DFT results

compound & space group & functional & result \\
\hline
Pt$_{7}$Sn & #225 & r2SCAN meta-GGA & volume of the unit cell 505.6 Å³; number of formula units Z 4 \\
LiMg & #123 & r2SCAN meta-GGA & volume of the unit cell 40.69 Å³; number of atoms in the cell 2; volume per atom 20.34 Å³ \\
TiO2 & Fd-3m & rev-vdW-DF2 & volume of the unit cell 591.0 Å³; number of atoms in the cell 24; volume per atom 24.63 Å³ \\
Sr$_{2}$CuSi & #160 & r2SCAN meta-GGA & volume of the unit cell (hexagonal axes, Z = 3) 382.3 Å³; volume per atom 31.86 Å³ \\